DFT results

We ran r²SCAN on Pt7CaBa2B2 (#166) and found that its energy above hull (E_hull) is 0.0 meV per atom, its atomization energy per atom is 5.70 eV per atom, its N(EF) is 0.17 per eV per atom, its γ_band is 4.7 mJ/(mol K²), its ρ_calc is 13.19 g/cm³ and its formation energy E_f calculated with spin–orbit coupling (SOC) is -0.804 eV per atom. We ran r²SCAN on Sn3Sr2 (#71) and found that its energy above hull (E_hull) is 81 meV per atom, its atomization energy per atom is 3.27 eV per atom, its N(EF) is 0.47 per eV per atom, its γ_band is 5.50 mJ/(mol K²), its ρ_calc is 5.38 g/cm³ and its formation energy E_f calculated with spin–orbit coupling (SOC) is -0.603 eV per atom. When Nb2RhGa (Pmmm) is calculated with r²SCAN, the energy above hull (E_hull) is 76 meV per atom, the atomization energy per atom is 5.72 eV per atom, the N(EF) is 0.56 per eV per atom, the γ_band is 5.24 mJ/(mol K²) and the ρ_calc is 9.39 g/cm³. We ran r²SCAN on Ni5Sc4Ca (#123) and found that its energy above hull (E_hull) is 58 meV per atom, its atomization energy per atom is 4.51 eV per atom, its N(EF) is 0.58 per eV per atom, its γ_band is 13.8 mJ/(mol K²) and its ρ_calc is 5.22 g/cm³.